Calculated properties

Compound & Space group & System & Theory & Remark & Result \\
\hline
triclinic gallium aluminum oxide (Ga5Al3O12) & P1 & - & HSE06 hybrid DFT & - & E_f -2.40 eV/atom \\
Dy2InGe2 & P4/mbm & - & r2SCAN meta-GGA & - & E_f -0.81 eV/atom \\
tetragonal intermetallic ScTi2Pt9 & P4/mmm & - & r2SCAN meta-GGA & - & Fermi-level density of states g(EF) in the presence of SOC 0.32 per eV per atom; atomization energy per atom with SOC 5.95 eV/atom \\
monoclinic CsGdN4H8 & Cc & - & r2SCAN meta-GGA & - & calculated direct gap Eg^dir 3.15 eV \\
orthorhombic lanthanum lutetium tantalum oxide (LaLu2TaO7) & Cmcm & - & mBEEF & - & calculated min. direct gap 4.073 eV \\
monoclinic CrLiGe2O6 & C2/c & - & r2SCAN+U & - & density of states effective mass for electrons 2.4 m_e; conduction band effective density of states Nc at 300 K 9.1e+19 per cm³; CB1–CB2 separation within the CBM spin channel 0.00 eV; energy separation to the opposite-spin conduction band minimum 0.42 eV; mh* 7.7 m_e; mdh* 6.8 m_e \\
orthorhombic intermetallic YZrZn3 & Cmcm & - & r2SCAN meta-GGA & metallic, and in good metals electrons carry most of the heat & bulk modulus divided by modulus of rigidity 1.83; P-wave velocity VP 4.88 km/s; sound velocity vT (shear mode) 2.74 km/s; average speed of sound 3.05 km/s; ΘD 338 K; lower limit of lattice thermal conductivity 0.80 W m⁻¹ K⁻¹ \\
cubic strontium titanate & Pm-3m & Sr 3d5/2 core level & HSE06 hybrid DFT & - & electron binding energy with the valence band edge Ev taken as zero 129.71 eV \\
orthorhombic MgCu2SiSe4 & Pmn2_1 & - & r2SCAN meta-GGA & - & max. EO coefficient rij 1.46 pm/V; largest product of the cubed refractive index and the Pockels coefficient 28.5 pm/V; largest n³r divided by the dielectric constant along the field 3.07 pm/V \\
Rb2LiRhH6 & P-3m1 & (11-20) surface, 5.9 Å film & HSE06 hybrid DFT & - & calculated min. direct gap 3.810 eV \\
amorphous 74.2SiO2-25.8B2O3 (mol%) & - & - & r2SCAN+rVV10 & a learned potential made the glass; the cells have voids & longitudinal speed of sound 4.87 km/s; S-wave velocity 2.93 km/s \\
La2NiRhGe4 & Amm2 & (011) surface, ending in La over Ge and Rh & r2SCAN meta-GGA & - & workfunction 3.02 eV \\
NiHg & Pm-3m & - & r2SCAN meta-GGA & - & elastic stiffness C11 147 GPa; elastic stiffness C12 139 GPa; elastic stiffness C44 69.7 GPa \\
SrZn2P2 & I4/mmm & - & r2SCAN meta-GGA & - & E_f -0.75 eV/atom \\
trigonal intermetallic Y2Pt3PdAl2 & P3m1 & - & DFT (PBEsol) & - & E_f -1.12 eV/atom \\
trigonal barium magnesium tantalate & P-3m1 & calculated at 600 K & r2SCAN meta-GGA & - & a-axis κph within one 100 nm crystallite 2.8 W m⁻¹ K⁻¹; lattice contribution to the thermal conductivity along b within one grain of size 100 nm 2.8 W m⁻¹ K⁻¹; lattice thermal conductivity along the c axis within a single 100 nm grain 2.4 W m⁻¹ K⁻¹ \\
potarite (HgPd) & - & (101) face & r2SCAN meta-GGA & on (101), next to Pd & r2SCAN activation energy for dissociation of adsorbed H2S 0.45 eV; Ea(H2S(g) dissociative adsorption, r2SCAN) 0.09 eV; final-state energy for H2S dissociation onto adjacent sites (r2SCAN) -0.55 eV; ETS(H2S dissociation, r²SCAN) 0.093 eV \\
triclinic C20H28N8Na2NiO6(101) surface & P-1 & 2 H termination above C2NH2 (out of C4ONH5), NH2, C, H, C, NH2, C2OH3 (out of C4ONH5), C2N, C2OH and O, from the bulk band edges & HSE06 hybrid DFT & - & valence band maximum below the vacuum level 5.67 eV \\
tetragonal Zn2TeSe & P-4m2 & vacancy on the Se sublattice & r2SCAN+rVV10 with HSE06 band edges & - & ε(+2/0) − Ev 0.93 eV; Ec − ε(+2/0) 1.06 eV \\
cubic cobalt silicide (Co3Si7) & Im-3m & - & r2SCAN meta-GGA & - & calculated dE_g^dir/d ln V -0.90 eV; bulk modulus (K) 185 GPa \\
Mg6AuGa5 & Cmmm & - & r2SCAN meta-GGA & - & absorptive part of the interband relative permittivity at 0.5 eV 126; absorptive part of the interband relative permittivity at 0.75 eV 65; absorptive part of the interband relative permittivity at 1 eV 27; absorptive part of the interband relative permittivity at 1.25 eV 13; absorptive part of the interband relative permittivity at 1.5 eV 7.5; absorptive part of the interband relative permittivity at 2 eV 3.8 \\
tetragonal calcium carbide & I4/mmm & Si substituting for C, growth conditions giving the lowest defect formation energy & r2SCAN with HSE06 band edges & further charges may be stable & formation energy in the +4 charge state with the Fermi level at the valence band maximum -5.69 eV; formation energy in the +2 charge state with the Fermi level at the valence band maximum -2.06 eV \\
tetragonal NH8F5 & I4_1/a & - & r2SCAN+rVV10 & - & dNN(H–F) 0.97 Å; dNN(N–H) 1.02 Å \\
monoclinic Nb2Hf4C3S3 & C2/c & - & r2SCAN meta-GGA & - & occupied S 3p band centre relative to EF -5.65 eV \\
trigonal TaVCSe2 & P3m1 & biaxially strained by +1.5% in the (11-20) plane & HSE06+D3(BJ) & - & near-Fermi-level density of states (DOS, window half-width ≈ 0.2 eV) 0.164 states/eV per atom; E_strain 4.419 meV/atom; avg. in-plane stress (+ = tension) 3.025 GPa \\
cubic magnesium platinum silicide (Mg5Pt10Si16) & F-43m & - & r2SCAN meta-GGA & metallic, and in good metals electrons carry most of the heat & bulk modulus divided by modulus of rigidity 2.04; P-wave velocity VP 5.29 km/s; sound velocity vT (shear mode) 2.88 km/s; average speed of sound 3.21 km/s; ΘD 378 K; lower limit of lattice thermal conductivity 0.96 W m⁻¹ K⁻¹ \\
rhombohedral indium tungsten oxide (In6WO12) & R-3 & Eu substituting for In & r2SCAN with HSE06 band edges & - & FWHM at 300 K of the luminescence from electron capture by a centre of charge +1 0.48 eV \\
ringwoodite (magnesium orthosilicate) & - & Al substituting for Si & r2SCAN with HSE06 band edges & further charges may be stable & ε(0/−1) − Ev 2.00 eV; Ec − ε(0/−1) 4.98 eV \\
orthorhombic intermetallic BaMg4Al & Pmma & - & r2SCAN meta-GGA & - & reflectance at 450 nm 73 %; reflectance at 550 nm 70 %; reflectance at 633 nm 67 %; reflectance at 650 nm 67 % \\
orthorhombic intermetallic Sc2TaRu3(130) surface & Cmmm & a half layer of Ru termination above Sc2Ta & r2SCAN meta-GGA & - & surface energy per unit area 2.61 J m-2 \\
amorphous 76.7SiO2-11.1Al2O3-12.2ZrO2 (mol%) & - & - & r2SCAN+rVV10 & a learned potential made the glass; this method failed its lab check; its conductivities tend to be low & Allen-Feldman thermal conductivity at 300 K 0.855 W m⁻¹ K⁻¹; thermal diffusivity at 300 K 0.473 mm²/s \\
monoclinic Pb2Cs2STe2(010) surface & C2/m & 7.9 Å thick layer & r2SCAN meta-GGA & - & surface EA 2.24 eV \\